We ran r2SCAN+rVV10 on monoclinic HfZrSe4 [C2/m, monoclinic] and found that its energy above hull is 10 meV/atom, its cohesive energy is 5.46 eV/atom, its density is 6.21 g/cm³ and its formation energy with spin-orbit coupling is -1.547 eV/atom.